Computed values

Calculations on YScS2 (R-3m) with phonons alone in r2SCAN, at 300 K yield an electron mean free path λ at room temperature (r2SCAN, with any SOC correction) of 3.3 nm and a phonon-limited electrical resistivity at room temperature of 30.61 μΩ·cm. Calculations on cubic Hf$_4$N (Pm$\bar{3}$m) with the Boltzmann equation for a metal (on r2SCAN's electron-phonon coupling, with PBEsol's spin-orbit correction) yield an electron mean free path λ at room temperature (r2SCAN, with any SOC correction) of 3.7 nm, a phonon-limited electrical resistivity at room temperature of 35.88 μΩ·cm, a 300 K resistivity of 8-nm-wide square nanowires from r2SCAN, corrected for spin-orbit interaction where applicable of 46.6 μΩ·cm, a Drude relaxation time at room temperature (r2SCAN, with any spin-orbit correction) of 8.8 fs, a resistivity anisotropy ρ$_{max}$/ρ$_{min}$ (r2SCAN, with any spin-orbit correction) of 1.00 and an electrical resistivity due to phonon scattering at room temperature in the direction of highest conductivity (r²SCAN plus any spin-orbit coupling correction) of 35.88 μΩ·cm. With the Boltzmann equation for a metal (on r2SCAN's electron-phonon coupling, with PBEsol's spin-orbit correction), we obtain for tetragonal Bi$_4$Sc$_5$Te (I4/m) an electron mean free path λ at room temperature (r2SCAN, with any SOC correction) of 11.1 nm, a phonon-limited electrical resistivity at room temperature of 27.42 μΩ·cm, a 300 K resistivity of 8-nm-wide square nanowires from r2SCAN, corrected for spin-orbit interaction where applicable of 47.9 μΩ·cm, a Drude relaxation time at room temperature (r2SCAN, with any spin-orbit correction) of 20.6 fs, a resistivity anisotropy ρ$_{max}$/ρ$_{min}$ (r2SCAN, with any spin-orbit correction) of 1.04 and an electrical resistivity due to phonon scattering at room temperature in the direction of highest conductivity (r²SCAN plus any spin-orbit coupling correction) of 27.10 μΩ·cm. Calculations on Nb13In3 (Amm2) with phonons alone in r2SCAN, at 300 K yield an electron mean free path λ at room temperature (r2SCAN, with any SOC correction) of 1.9 nm and a phonon-limited electrical resistivity at room temperature of 86.05 μΩ·cm. With the Boltzmann equation for a metal (on r2SCAN's electron-phonon coupling, with PBEsol's spin-orbit correction), we obtain for cubic Hf$_3$MgN$_4$ (Pm$\bar{3}$m) an electron mean free path λ at room temperature (r2SCAN, with any SOC correction) of 7.9 nm, a phonon-limited electrical resistivity at room temperature of 16.50 μΩ·cm, a 300 K resistivity of 8-nm-wide square nanowires from r2SCAN, corrected for spin-orbit interaction where applicable of 25.0 μΩ·cm, a Drude relaxation time at room temperature (r2SCAN, with any spin-orbit correction) of 6.6 fs, a resistivity anisotropy ρ$_{max}$/ρ$_{min}$ (r2SCAN, with any spin-orbit correction) of 1.00 and an electrical resistivity due to phonon scattering at room temperature in the direction of highest conductivity (r²SCAN plus any spin-orbit coupling correction) of 16.50 μΩ·cm. With phonons alone in r2SCAN, at 300 K, we obtain for CoNi2Ga2Ge (Cmcm) an electron mean free path λ at room temperature (r2SCAN, with any SOC correction) of 16.3 nm and a phonon-limited electrical resistivity at room temperature of 8.36 μΩ·cm. With phonons alone in r2SCAN, at 300 K, we obtain for orthorhombic Rh$_2$Si (Pnma) an electron mean free path λ at room temperature (r2SCAN, with any SOC correction) of 3.2 nm and a phonon-limited electrical resistivity at room temperature of 53.91 μΩ·cm.